First-principles data

Task: estimate the GGA-PBEsol result for KCoF3 (P4/mmm).
Answer: volume of the unit cell (5 atoms) 65.07 Å³ and volume per atom 13.01 Å³

Task: estimate the GGA-PBEsol result for V5Tl (Cmmm).
Answer: volume of the unit cell 172.0 Å³ and number of formula units Z 2

Q: What does r²SCAN give for CeNiAl4 (Cmcm)?
A: The volume of the unit cell (Z = 4) is 418.1 Å³ and the volume per atom is 17.42 Å³.

Q: What does r2SCAN+rVV10 give for Ba19Se21 (P-1)?
A: The volume of the unit cell (Z = 2) is 2886 Å³ and the volume per atom is 36.08 Å³.

Task: estimate the LDA result for K3P (P6_3/mmc).
Answer: volume of the unit cell 256.5 Å³ and number of atoms in the cell 8

Task: estimate the PET-OMAD-S (machine-learned potential) result for HfZrN2 (C2/m).
Answer: volume of the unit cell 288.8 Å³ and number of formula units Z 6

Q: What does GGA-PBEsol give for Pd2Te3 (C2/m)?
A: The volume of the unit cell is 460.8 Å³ and the number of atoms in the cell is 20.

Task: estimate the SCAN+rVV10 result for HgI2Br (P1).
Answer: volume of the unit cell 300.9 Å³ and number of formula units Z 2

Q: What does r2SCAN+U give for Mg6CrO8 (Fm-3m)?
A: The volume of the unit cell (60 atoms) is 588.0 Å³.

Task: estimate the r²SCAN result for TlPO3 (P-421c).
Answer: volume of the unit cell (Z = 8) 646.0 Å³

Task: estimate the r²SCAN result for TaWSi2C4 (P3m1).
Answer: volume of the unit cell 94.99 Å³, number of formula units Z 1 and volume per atom 11.87 Å³

Q: What does GAM give for CdZrNi2 (P4/mmm)?
A: The volume of the unit cell is 66.24 Å³ and the number of atoms in the cell is 4.